Compound & Space group & Case & Theory & Remark & Result \\
\hline
InCsP2Se7 & C2 & - & r²SCAN+rVV10 & - & energy above hull (E_hull) 25 meV/atom; E_coh per atom 3.17 eV atom⁻¹; density ρ 4.38 g/cc \\
Pt3RuY4 & P4/mmm & - & DFT-r2SCAN & - & incompressibility 121 GPa \\
GaP(110)/c-BN(110) & - & - & r²SCAN+rVV10 with HSE06 band edges & - & ΔEv (GaP relative to BN) 1.62 eV; ΔEc (GaP relative to BN) -1.96 eV \\
InMnBiO6 & P-31c & - & r²SCAN+U and HSE06 & - & position of the strongest infrared absorption band 473 cm^-1; IR intensity of the most intense mode 2782 km/mol; total intensity of the IR-active modes 7701 km/mol; highest infrared-active longitudinal optical mode frequency 677 cm^-1 \\
PaRb8O6 & R-3 & - & r²SCAN+rVV10 & - & unscreened plasma frequency 1.37 eV; RMS Fermi velocity 4.20 ×10⁵ m/s; ρλ 109 ×10⁻¹⁶ Ω m²; ħω_p,min 0.05 eV; largest intraband plasma frequency 1.68 eV; figure of merit ρλ along the optimal transport axis 72.6 ×10⁻¹⁶ Ω m² \\
LiMoO5P & P-1 & - & r²SCAN+U & - & highest magnetic moment on any atom 1.60 Bohr magnetons; magnetisation μ0M 0.00 T; lowest energy among non-FM spin configurations, referenced to FM -1 meV per magnetic atom \\
VRh2Pt & P4/mmm & double counting: fixed, bands: r2scan, kelvin: 600 & r²SCAN+DMFT at 600 K with a fixed double counting, paramagnetic & - & Eg (DMFT, paramagnetic) 0.0 eV; m*/m_band (DMFT) 1.20; DMFT Sommerfeld coefficient Cel/T per formula unit 9.5 mJ/(mol K²); maximum persistent local magnetic moment along one axis in the paramagnetic state (DMFT) 0.30 Bohr magnetons; largest single-axis instantaneous local moment from dynamical mean-field theory 1.84 Bohr magnetons \\
Sr2Ba3Si2N6 & C2/c & p-type transport & HSE06 + spin-orbit coupling & - & thermoelectric power (TEP) at 600 K with doping of 1e+18 per cubic centimetre 700 μV K⁻¹; thermoelectric power (TEP) at 600 K with doping of 1e+19 per cubic centimetre 502 μV K⁻¹; thermoelectric power (TEP) at 600 K with doping of 1e+20 per cubic centimetre 306 μV K⁻¹; thermoelectric power (TEP) at 600 K with doping of 1e+21 per cubic centimetre 126 μV K⁻¹ \\
LaPdGaN & P4/nmm & - & DFT-r2SCAN & - & nearest-neighbour Ga–N distance 1.95 angstrom; nearest-neighbour La–N distance 2.36 angstrom; nearest-neighbour Pd–Ga distance 2.49 angstrom \\
Mg5BaAs4 & P-3m1 & point defect V(Mg), defect at 2d (1/3, 2/3, 0.66), optimal synthesis conditions for its formation & r²SCAN with HSE06 band edges & further charges may be stable & defect formation energy at mid-gap 0.69 eV \\
ScGe2SbSe5 & Cm & - & DFT-HSE06 & doubtful & computed bandgap energy 0.9 eV \\
Th25LaBa5P32 & P2/m & - & DFT-PBEsol & - & atomic volume 26 A^3/atom \\